## SiO2 in P3121
a learned potential, Reuss's bound at 300 K, on a structure that the potential relaxed and DFT didn't results
Reuss bulk modulus at 300 K by a learned potential: 40.4 GPa
measured: SiO2 (amorphous, fused silica): bulk modulus 38 GPa